First-principles data

## half-Heusler ZrNiSn (F-43m)
rev-vdW-DF2 results
bulk modulus: 128 GPa

## Mo(110) on Mg2SiO4(100) (olivine structure)
r2SCAN+rVV10 results
remark: this method failed a lab check: a work of adhesion's change between two substrates
work of separation: 1.12 J/m²
work of adhesion (at most twice the metal's surface energy): 1.12 J/m²
contact angle: 132 degrees

## Cu2ZnSiS4 (Pc), Zn on Si's site, in the growth that favours it most
r2SCAN with HSE06 band edges results
remark: further charges may be stable
formation energy with Fermi level in mid gap: 0.66 eV

## Ba3MoO6 (C2/m), under biaxial strain of +0.75% in the (001) plane
PBEsol results
lowest optical phonon at the zone centre (negative if imaginary): 48.93 cm⁻¹
mean electronic relative permittivity: 4.938
long-wavelength refractive index (mean over directions): 2.222

## C6H4ClNO2 (P-1), under 1.5 GPa
rVV10 results
electron effective mass: 1.30 electron masses

## Ca2TaPt4Ga3 (P-4m2)
r2SCAN results
colour CIELAB (L*): 80
colour CIELAB (a*): -1
colour CIELAB (b*): 8
colour CIELAB (C*): 8

## Rb8Fe2O7 (P21/c)
r2SCAN+U and HSE06 results
highest polar longitudinal frequency: 643 cm-1

## zinc indium selenide (R3m), under biaxial strain of +1% in the (0001) plane
vdW-DF2 results
energy relative to the unstrained cell: 1.391 meV/atom
mean in-plane stress, positive in tension: 0.767 GPa

## CeFe2Al10 (Cmcm)
r2SCAN results
elastic constant (C44): 77.1 GPa
elastic constant (C55): 84.9 GPa
elastic constant (C66): 66.9 GPa

## Ca3Ag6Sn5 (Immm)
r2SCAN results
elastic constant (C44): 27.9 GPa
elastic constant (C55): 26.7 GPa
elastic constant (C66): 30.7 GPa

## TaWGe2Si2 (P4/mmm), (110) surface, 4.6 Å film
r2SCAN results
density of states within about 0.2 eV of the Fermi level: 0.566 states/eV per atom

## La2SiP (Cmcm)
r2SCAN+rVV10 results
unscreened plasma energy of free electrons: 2.30 eV
least unscreened plasma energy over polarisations: 1.60 eV
lowest plasmon: 12.66 eV
sunlight absorbed by an opaque piece: 60 %
daylight through a 10 nm film: 39 %
width of hyperbolic range: 0.00 eV

## Na5Pr4Si4O16F (I-4), vacant O site, Wyckoff position 8g (0.2, 0.77, 0.05), chemical potential limit giving the lowest defect formation energy
r2SCAN with HSE06 band edges results
remark: further charges may be stable
formation energy with Fermi level at valence band top (charge +2): -6.36 eV
formation energy with Fermi level at valence band top (charge +1): -2.45 eV
formation energy with Fermi level at valence band top (charge 0): 1.04 eV

## NdPtSn (Pnma)
r2SCAN results
shear modulus: 45.3 GPa
Young's modulus: 119 GPa
Poisson ratio: 0.32
density: 10.9 g/cm³
hydrostatic bulk modulus: 108 GPa
universal anisotropy index: 0.29

## monoclinic zirconium oxide (P21/c), F at an interstitial site next to Cl on the O site
r2SCAN results
transition level above valence band (+2/0): 0.68 eV
transition level above valence band (0/-1): 4.16 eV

## Rh2IrZn5 (I4/mmm)
r2SCAN results
resistivity times mean free path along worst axis: 17.3 ×10⁻¹⁶ Ω m²